Simulation summary

Calculations on niobium dioxide (NbO2) [I41/amd, #141] with r²SCAN yield an electronic DOS g(EF) of 0.239 per eV per atom.
Calculations on Th3Re5Si5 [Amm2, #38] with r²SCAN yield an electronic DOS g(EF) of 0.52 per eV per atom.
Calculations on KAu2Zn3 [P6/mmm, #191] with r²SCAN yield an electronic DOS g(EF) of 0.23 per eV per atom.
Calculations on NiAs-type cobalt monoantimonide with r²SCAN yield an electronic DOS g(EF) of 0.60 per eV per atom.
Calculations on Sc3MnCo4 [Im-3m, #229] with r²SCAN yield an electronic DOS g(EF) of 0.49 per eV per atom.